DFT results

In₄Al₂AsPSb₄ (space group C2) by DFT-PBEsol -> unit cell volume 715.9 Å³, number of atoms in the cell 24
MgS (space group P3m1) by PET-OMAD-S (machine-learned potential) -> unit cell volume 631.1 Å³, number of atoms in the cell 28
CuBiS₂ (space group Pnma) by DFT-PBEsol -> unit cell volume (Z = 4) 339.1 Å³
ZnBeSe₂ (space group I4̄2d) by r²SCAN+rVV10 -> unit cell volume (Z = 4) 312.8 Å³, volume per atom 19.55 Å³
Ba₃La₆CoNi₂ (space group P3̄1m) by DFT-PBEsol -> unit cell volume 422.4 Å³, number of formula units Z 1, volume per atom 35.20 Å³
Sc₃CuO (space group P4/mbm) by DFT-PBEsol -> unit cell volume (10 atoms) 157.1 Å³, volume per atom 15.71 Å³
Li₂Ti₂ON₂ (space group R3m) by DFT-r2SCAN -> unit cell volume (hexagonal axes, 21 atoms) 186.1 Å³
Zn₄Te₃S (space group P4̄3m) by Stillinger-Weber (force field) -> unit cell volume 208.7 Å³, number of formula units Z 1